| compound | symmetry | case | experimental value | method | remark | result |
|---|---|---|---|---|---|---|
| FePt12Sn3 | P4/mmm | - | - | DFT (r2SCAN) | - | mean Bader charge (Fe) 1.08 e; mean Bader charge (Pt) -0.40 e; mean Bader charge (Sn) 1.24 e |
| BiSb5Se6Te3 | Cm | sheet, 2 layers thick | - | r²SCAN+D3(BJ) | - | cleavage energy 0.32 J/m² |
| LaPt2(110) on cubic La2O3(110) | - | - | - | r²SCAN+rVV10 | this method failed a lab check: work of separation | work of separation 1.53 J/m² |
| Ca3Fe4Si4 | I-43m | - | - | DFT (r2SCAN) | - | plasma frequency 1.07 eV; rms Fermi velocity 1.06 ×10⁵ m/s; resistivity times mean free path 54.2 ×10⁻¹⁶ Ω m² |
| Ba3S2Te | P-3m1 | - | - | PBEsol on HSE06 bands + spin-orbit coupling | - | electron mobility at 300 K (mean over directions) 40.67 cm²/(V s); electron mobility at 300 K (in the basal plane) 41.08 cm²/(V s); electron mobility at 300 K (along c) 39.86 cm²/(V s) |
| monoclinic Ag2CO3 | - | shear strain of +1.5% between the [001] and [010] directions | - | HISS | - | computed smallest direct gap 3.641 eV; energy relative to the unstrained cell 0.227 meV/atom; shear stress 0.360 GPa |
| MgB2C2 | Pnnm | - | - | DFT (r2SCAN) | - | mean electron effective mass 0.63 electron masses |
| Na2TiMn2As2O2 | I4/mmm | - | - | DFT (r2SCAN) | - | density 4.76 g/cm³; cohesive energy 4.27 eV/atom |
| CaIn4Pb5 | Cmmm | - | - | DFT (r2SCAN) | - | formation energy -0.14 eV per atom |
| Fe2GaO2(BO3) | Pbam | - | - | hybrid DFT (HSE06) | - | computed band gap 2.25 eV |
| C12H10CdN2O4 | I4122 | - | - | hybrid DFT (HSE06) | - | electronic permittivity 2.78; refractive index 1.67; birefringence 0.239; reflectance below the gap 0.063; electronic polarisability 26.4 Å³ per formula unit |
| Y2Ni4GeAs3 | P-4m2 | - | - | DFT (r2SCAN) | - | mean Bader basin volume (Y) 14.9 Å³; mean Bader basin volume (Ni) 13.4 Å³; mean Bader basin volume (Ge) 16.5 Å³; mean Bader basin volume (As) 19.2 Å³ |
| YbPuGe2O7 | C2 | - | - | r²SCAN+U | - | formation energy -2.73 eV per atom |
| zinc-blende BN | - | - | bulk modulus 387 GPa (cubic) | PBEsol, Reuss's bound at 300 K, on the crystal relaxed again in that | - | bulk modulus 372 GPa |
| CaMnFeAs2 | I-4m2 | - | - | hybrid DFT (HSE06) | - | computed least direct gap 0.56 eV |
| GaN | - | Be at an interstitial site next to a Be dopant on a Ga site | - | DFT (r2SCAN) | - | binding energy (positive if they attract) (Be_Ga(-1) + Be_i(+2) → Be_Ga–Be_i(+1)) 1.90 eV |
| SrCuTeF | P4/nmm | under uniaxial strain of +2.4% in the [100] direction, other dimensions fixed | - | CHGNet 0.3.0 (machine-learned potential) | - | energy relative to the unstrained cell 2.619 meV/atom; uniaxial stress, positive in tension 1.639 GPa |
| Mn2Se3S | P-3m1 | - | - | r²SCAN+rVV10 | - | states at the Fermi level 0.24 per eV per atom |
| ScRhZn11 | C2/m | - | - | DFT (r2SCAN) | - | bulk modulus 106 GPa |
| Heusler ScNi2Sn | Fm-3m | (100) surface, ending in half a plane of Ni over ScSn | - | DFT (r2SCAN) | - | tensile surface stress averaged over directions 1.0 N/m |
| Ti8MnAl2 | Immm | - | - | DFT (r2SCAN) | - | field gradient Vzz (Mn) 5.95 ×10²¹ V/m²; field gradient's asymmetry (Mn) 0.71; quadrupole coupling size (Mn) 47.5 MHz; highest NQR line (Mn) 13.2 MHz; field gradient Vzz (Al) 0.82 ×10²¹ V/m²; field gradient's asymmetry (Al) 0.72 |
| HfNi2Pt | Cmcm | - | - | DFT (r2SCAN) | - | volume 13.8 Å³ per atom |
| Zr2RuPd | P4/mmm | - | - | DFT (r2SCAN) | - | unscreened plasma energy of free electrons 5.33 eV; least unscreened plasma energy over polarisations 5.05 eV; lowest plasmon 11.72 eV; plasmonic quality −ε1/ε2 at 633 nm 0.07; sunlight absorbed by an opaque piece 41 %; daylight through a 10 nm film 31 % |
| Pt(110) contact to monolayer InSe | - | - | - | r²SCAN+rVV10 | - | unrelaxed work of separation 1.28 J/m²; spacing 2.22 Å; work function of the contact 5.34 eV; change of vacuum level on adding the sheet -0.634 eV |